DFT results

HSE06 hybrid DFT predicts that AgHg₂RhF₈ [P2/m] has a theoretical bandgap energy of 2.09 eV.